Within DFT (PBEsol), Ge4 Ni3 Pd3 Pt2 Si4 (No. 107) is found to have a volume of the unit cell of 443.4 Å³ and a number of atoms in the cell of 32.

ordered Mo0.375W0.625N (No. 12) was studied in r2SCAN meta-GGA, where its unit cell volume equals 321.8 Å³ and its number of atoms in the cell equals 32.

thortveitite-type Sc2Si2O7 was studied in rigid-ion Morse (force field), where its unit cell volume (Z = 2) equals 256.5 Å³.

Ag2 Cr2 S6 Sn1 (No. 12) was studied in MACE-MPA-0 (machine-learned potential), where its cell volume V equals 499.1 Å³, its number of atoms in the cell equals 22 and its volume per atom equals 22.69 Å³.

Al1 B4 Ti1 (No. 191) was studied in r2SCAN meta-GGA, where its unit cell volume (6 atoms) equals 51.00 Å³.

Co1 Rh1 Sb4 (No. 7) was studied in PET-OMat-S (machine-learned potential), where its unit cell volume equals 258.1 Å³ and its number of atoms in the cell equals 12.

Within HSE06 hybrid DFT, Co1 Fe7 (No. 225) (remark: doubtful) is found to have a unit cell volume (32 atoms) of 404.4 Å³.

epsilon-Fe was studied in MEAM (force field), where its volume of the unit cell equals 23.52 Å³, its number of atoms in the cell equals 2 and its volume per atom equals 11.76 Å³.

Ca2 Sn1 Te3 (No. 71) was studied in DFT-LDA, where its cell volume equals 367.7 Å³ and its number of formula units Z equals 2.

Within DFT (PBEsol), Bi1 Ga2 Sb1 (No. 115) is found to have a volume of the conventional unit cell (4 atoms) of 120.3 Å³.

Within WC, Mg2Ru3In (Cmmm) is found to have a cell volume V of 187.0 Å³ and a number of formula units Z of 2.

Al2 Cu1 O4 (No. 227) was studied in r2SCAN+D4, where its cell volume (56 atoms) equals 518.0 Å³.